Computed values

Crystal  Space group  Theory  Remark  Energy relative to the rutile structure [meV/atom]
SiO$_{2}$  No. 141  revPBE  doubtful: it includes the strain energy of another functional's geometry  49.31